Simulation summary

RbLaO₂ in R3̄m was studied in r2SCANh, where its computed Eg^dir equals 4.65 eV, its computed E_gap with SO coupling equals 4.56 eV, its D_calc equals 5.41 g/cm³ and its decomposition energy ΔEd (compound minus competing phases) equals -103 meV per atom.